trigonal Cu2GaInO4 (#164) by DFT-PBEsol → unit cell volume 98.41 Å³, number of formula units Z 1
Cu3Al3SeS5 (P31m) by B3LYP+SOC → unit cell volume (12 atoms) 242.5 Å³
tetragonal Sr2CoOsO6 by MACE-MPA-0 (machine-learned potential) → unit cell volume (20 atoms) 255.5 Å³
cubic Co3Al3Si4 (#229) by DFT-r2SCAN → unit cell volume 519.2 Å³, number of atoms in the cell 40, volume per atom 12.98 Å³
monoclinic ordered Ge1.5Si1.5N4 (#9) by DFT-r2SCAN → unit cell volume 638.4 Å³, number of atoms in the cell 56, volume per atom 11.40 Å³
trigonal Rh3P3ICl5 (#157) by HSE06+D3(BJ) → unit cell volume (Z = 1) 242.1 Å³
hcp Y by PET-OMAD-S (machine-learned potential) → unit cell volume 62.65 Å³, number of atoms in the cell 2, volume per atom 31.33 Å³
tetragonal Zr2CN (#141) by DFT-PBEsol → unit cell volume (Z = 4) 196.3 Å³, volume per atom 12.27 Å³
rhombohedral Ge2Bi2STe4 (#160) by DFT (LDA) → unit cell volume (hexagonal axes, Z = 3) 769.6 Å³
tetragonal TaIrPtZn (#119) by DFT-HSE06 → unit cell volume 119.5 Å³, number of formula units Z 2
hexagonal Li2Ba2SbBi (#187) by SG4 → unit cell volume 188.4 Å³, number of formula units Z 1
monoclinic Sc4GeO8 (#12) by SevenNet-l3i5+D3(BJ) (machine-learned potential) → unit cell volume 313.3 Å³, number of formula units Z 2
cubic SnC7 (#215) by MACE-MPA-0 (machine-learned potential) → unit cell volume (8 atoms) 61.49 Å³
monoclinic Hf3Ti2NbN6 (#12) by DFT-r2SCAN → unit cell volume (24 atoms) 259.7 Å³
monoclinic Sc2CuGe2 (#12) by DFT-PBEsol → unit cell volume (Z = 4) 339.5 Å³
tetragonal SrSe3 (#113) by DFT-HSE06 → unit cell volume 209.3 Å³, number of atoms in the cell 8